DFT results

Br2Li4NNa in R-3m by r²SCAN => unit cell volume (hexagonal axes) 396.4 Å³, number of atoms in the cell 24
beta-GeSe2 by r2SCAN+rVV10 => unit cell volume 1411 Å³, number of atoms in the cell 48
STa in P63/mmc by PET-OMat-S (machine-learned potential) => unit cell volume (Z = 2) 61.47 Å³
Co2GaRu in Fm-3m by PET-OMat-S (machine-learned potential) => unit cell volume 201.1 Å³, number of formula units Z 4, volume per atom 12.57 Å³